- Rb2TeO3 [C2/m]: DFT-PBE cell volume V (Z = 4) 613.5 Å³, volume per atom 25.56 Å³
- AgAu3Sn [C2/c]: DFT (LDA) cell volume V 354.8 Å³, number of formula units Z 4, volume per atom 17.74 Å³
- KSnAs [P63mc]: DFT-r2SCAN cell volume V (6 atoms) 190.0 Å³
- CuAu-ordered GaAlAs2 [P-4m2]: PW91 cell volume V 94.77 Å³, number of formula units Z 1, volume per atom 23.69 Å³
- Nb3Ti2Mo2 [R-3m]: PET-OMAD-S (machine-learned potential) cell volume V (hexagonal axes, 21 atoms) 344.2 Å³
- Pt2Co2SiGe3 [Pm]: revTPSS cell volume V 112.3 Å³, number of formula units Z 1
- VWCu2 [Cmmm]: DFT-PBEsol cell volume V 103.0 Å³, number of formula units Z 2
- CeFe2Al3 [P6/mmm]: DFT-PBEsol (remark: doubtful) cell volume V 95.80 Å³, number of formula units Z 1
- Ba3AlF9 [Pnma]: DFT-r2SCAN cell volume V (52 atoms) 828.4 Å³
- BaAgAs [I41md]: r²SCAN+rVV10 cell volume V 328.9 Å³, number of atoms in the cell 12, volume per atom 27.41 Å³
- Ba3Al2Sn2 [Immm]: DFT-PBEsol cell volume V 482.9 Å³, number of atoms in the cell 14
- V3Se4 [C2/m]: r²SCAN+rVV10 cell volume V (Z = 2) 266.8 Å³, volume per atom 19.06 Å³